Computed values

Ga₃Au₅Sr₂ in Ibam, no. 72
functional: r2SCAN
unit-cell volume: 866.4 Å³
number of formula units Z: 4

V₃NbO₈ in Cm, no. 8
functional: PBEsol
unit-cell volume (Z = 2): 281.6 Å³

RhHfO₅B in Pna2₁, no. 33
functional: r2SCAN
unit-cell volume: 311.7 Å³
number of atoms in the cell: 32
volume per atom: 9.740 Å³

TaAu₃S₃Te in R3m, no. 160
functional: PBEsol
unit-cell volume (hexagonal axes, Z = 3): 623.4 Å³